When In₂SiF₆ [P6₃mc, no. 186] is calculated with DFT-r2SCAN, the 2p orbital population per F atom (occupied states) is 5.6 and the occupied F 2p band centre relative to the VBM is -4.40 eV.